Computed values

r2SCAN+U+rVV10 gives Ag3CuCl8 (space group C2/m) a d_NN(Cu–Cl) of 2.29 Å and a d_NN(Ag–Cl) of 2.45 Å.

r2SCAN+rVV10 predicts that SrCa2LaSe4 (space group P2/m) has a mean Bader atomic volume of strontium of 18.9 Å^3, a mean Bader atomic volume of calcium of 14.0 Å^3, a mean Bader atomic volume of lanthanum of 23.4 Å^3 and a mean Bader atomic volume of selenium of 37.1 Å^3.

DFT-r2SCAN gives MnCoNi2 (space group P4/mmm) a CIELAB lightness L* of 81, a CIE 1976 a* coordinate of -6, a CIELAB b* of -2 and a C* of 6.

r2SCAN shifted to the HSE06 gap gives Na2AgAs (space group Cmcm) a calculated E_onset − E_g of 0.30 eV, a photon energy hν at the 10 per micron onset of direct absorption of 1.70 eV, an α_dir(589 nm) of 25 per μm and a photovoltaic efficiency limit of a 0.5 μm film from direct optical transitions of 27.4 %.

DFT-r2SCAN predicts that CaRhAs2 (space group Pnma) has an abs. cross section per particle volume (small sphere in water, 400–700 nm) of 14 μm²/μm³ and an abs. cross section per particle volume (small sphere in water, 700–1350 nm) of 6.3 μm²/μm³.

r2SCAN+rVV10 predicts that NaCa2Cl5 (space group Cmcm) has a magnitude of C_Q(Ca) of 0.914 MHz and a highest-frequency Ca NQR line of 0.176 MHz.

DFT-r2SCAN gives a (100)-oriented surface of ErB2C2 (space group P4/mbm) (outermost layer Er, subsurface B) a work function φ of 2.89 eV.

DFT-r2SCAN predicts that CaSc2O4 (calcium scandate) (space group Pnma) (evaluated at temperature T = 300 K) has a phonon frequency below which 50% of the heat is carried of 105 1/cm and a phonon frequency below which 90% of the heat is carried of 269 1/cm.